First-principles data

Compound  Symmetry  Case  Method  Result
Na2Ti3O7  P21/m  at 300 K  r2SCAN meta-GGA  median heat-carrier speed in the most thermally conductive direction 2.4 km s⁻¹; median phonon scattering time for heat-carrying modes in the direction of best heat conduction 0.54 ps
calcium zirconium selenide (Ca2ZrSe4)  Pbam, No. 55  at 300 K  r2SCAN+rVV10  median group speed of heat-carrying modes in the direction of poorest heat conduction 1.5 km s⁻¹; median τ of heat-carrying phonons along the direction of lowest κ 4.2 ps
MgPSeS2  C2/m, No. 12  at 600 K  r2SCAN+rVV10  median group speed of heat-carrying modes in the direction of poorest heat conduction 1.8 km s⁻¹; median τ of heat-carrying phonons along the direction of lowest κ 16 ps
Hg2NaO2I  P6222, No. 180  at 300 K  r2SCAN meta-GGA  median heat-carrier speed in the most thermally conductive direction 1.2 km s⁻¹; median phonon scattering time for heat-carrying modes in the direction of best heat conduction 9.6 ps
Sr5Si2P6  Pbam, No. 55  at 300 K  r2SCAN+rVV10  median heat-carrier speed in the most thermally conductive direction 1.9 km s⁻¹; median phonon scattering time for heat-carrying modes in the direction of best heat conduction 6.4 ps
SrGe3S4  Pm, No. 6  at 300 K  r2SCAN meta-GGA  median group speed of heat-carrying modes in the direction of poorest heat conduction 1.7 km s⁻¹; median τ of heat-carrying phonons along the direction of lowest κ 10 ps
Sn3O4  P21/c  at 300 K  r2SCAN+rVV10  median group speed of heat-carrying modes in the direction of poorest heat conduction 1.3 km s⁻¹; median τ of heat-carrying phonons along the direction of lowest κ 78 ps
Mg2Rh3O8  C2/m  at 300 K  r2SCAN meta-GGA  median group speed of heat-carrying modes in the direction of poorest heat conduction 2.3 km s⁻¹; median τ of heat-carrying phonons along the direction of lowest κ 18 ps
Cu2SO4 (copper(I) sulfate)  C2/c, No. 15  at 300 K  r2SCAN meta-GGA  median speed of heat-carrying phonons 1.8 km s⁻¹
Hg-1223 (Hg-1223)  -  at 300 K  r2SCAN meta-GGA  median group speed of heat-carrying modes in the direction of poorest heat conduction 1.4 km s⁻¹; median τ of heat-carrying phonons along the direction of lowest κ 34 ps
ordered TiGe0.5Si1.5  Pmmn, No. 59  at 600 K  r2SCAN meta-GGA  median group speed of heat-carrying modes in the direction of poorest heat conduction 3.2 km s⁻¹; median τ of heat-carrying phonons along the direction of lowest κ 9.9 ps
ytterbium copper tungsten oxide (YbCuW2O8)  P2/c, No. 13  at 600 K  r2SCAN meta-GGA  median group speed of heat-carrying modes in the direction of poorest heat conduction 1.3 km s⁻¹; median τ of heat-carrying phonons along the direction of lowest κ 2.3 ps